Computed values

Q: What does r²SCAN give for UOs4P12 (Im-3)?
A: The states at the Fermi level per eV per atom of its element (U 6d) is 0.006, the states at the Fermi level per eV per atom of its element (U 5f) is 0.48, the states at the Fermi level per eV per atom of its element (Os 5d) is 0.017 and the states at the Fermi level per eV per atom of its element (P 3p) is 0.008.

Q: What does r2SCAN+rVV10 give for Be1 Br4 Tl2 (P21/m, No. 11)?
A: The nearest neighbours (Be–Br) is 2.18 Å and the nearest neighbours (Tl–Br) is 3.22 Å.

Task: estimate the PBEsol+U result for NiWO4 (P2/c).
Answer: electronic permittivity 5.44, ionic permittivity 9.83, refractive index 2.33, birefringence 0.145, reflectance below the gap 0.160 and electronic polarisability 9.17 Å³ per formula unit

Q: What does r²SCAN give for Co1 Mn2 Sn1 (Imm2, No. 44)?
A: The elastic constant (C44) is 45.7 GPa, the elastic constant (C55) is 74.2 GPa and the elastic constant (C66) is 92.3 GPa.